First-principles data

Q: What does r2SCAN+U give for lithium manganese dioxide (Pmmn, #59)?
A: The mass density is 4.23 g cm⁻³.
In experiments on LiMnO2 (Pmmn), the density is 4.2 g/cm³ (orthorhombic).

Task: estimate the r²SCAN result for BaPdGe (P2<sub>1</sub>3, #198).
Answer: mass density 6.67 g cm⁻³, decomposition energy ΔE<sub>d</sub> (compound minus competing phases) -102 meV/atom, atomization energy per atom 4.16 eV atom⁻¹ and DOS(E<sub>F</sub>) 0.22 per eV per atom

Task: estimate the r2SCAN+U+rVV10 result for LiMnRuCl6 (P312).
Answer: mass density 3.23 g cm⁻³

Task: estimate the r²SCAN result for Hf<sub>2</sub>Os<sub>5</sub>B<sub>2</sub> (P4/mmm, #123).
Answer: mass density 17.52 g cm⁻³, decomposition energy ΔE<sub>d</sub> (compound minus competing phases) 298 meV/atom, atomization energy per atom 7.53 eV atom⁻¹ and DOS(E<sub>F</sub>) 0.40 per eV per atom

Task: estimate the r²SCAN result for Li2MoOsAl4 (P4/mmm).
Answer: mass density 6.03 g cm⁻³, decomposition energy ΔE<sub>d</sub> (compound minus competing phases) 147 meV/atom, atomization energy per atom 4.14 eV atom⁻¹ and DOS(E<sub>F</sub>) 0.48 per eV per atom

Task: estimate the r²SCAN result for Hf<sub>2</sub>Ag (I4/mmm, #139).
Answer: mass density 12.58 g cm⁻³, decomposition energy ΔE<sub>d</sub> (compound minus competing phases) -32 meV/atom, atomization energy per atom 5.30 eV atom⁻¹ and DOS(E<sub>F</sub>) 0.37 per eV per atom

Task: estimate the r2SCAN+U result for dicobalt trioxide (C2/m, #12).
Answer: mass density 5.66 g cm⁻³ and decomposition energy ΔE<sub>d</sub> (compound minus competing phases) 114 meV/atom
When Co2O3 (phase not stated) is measured, the density is 5.18 g/cm³ (288 to 298 K).

Task: estimate the r²SCAN result for BaMn(BO<sub>3</sub>)<sub>2</sub> (R-3, #148).
Answer: mass density 4.38 g cm⁻³, decomposition energy ΔE<sub>d</sub> (compound minus competing phases) 26 meV/atom and atomization energy per atom 6.08 eV atom⁻¹

Q: What does r²SCAN give for CaLuPd6Ge (P21/m)?
A: The mass density is 9.69 g cm⁻³, the decomposition energy ΔE<sub>d</sub> (compound minus competing phases) is 8 meV/atom, the atomization energy per atom is 4.67 eV atom⁻¹ and the DOS(E<sub>F</sub>) is 0.26 per eV per atom.

Q: What does r²SCAN give for LaYO<sub>2</sub>Te (Cmcm, #63)?
A: The mass density is 6.16 g cm⁻³, the decomposition energy ΔE<sub>d</sub> (compound minus competing phases) is 9 meV/atom and the atomization energy per atom is 6.47 eV atom⁻¹.

Task: estimate the r2SCAN+rVV10 result for inverse perovskite Sr<sub>3</sub>GeO (Pnma, #62).
Answer: mass density 4.59 g cm⁻³, decomposition energy ΔE<sub>d</sub> (compound minus competing phases) -22 meV/atom and atomization energy per atom 4.19 eV atom⁻¹

Task: estimate the r²SCAN result for SmErCl<sub>6</sub> (P-3, #147).
Answer: mass density 4.53 g cm⁻³ and decomposition energy ΔE<sub>d</sub> (compound minus competing phases) 29 meV/atom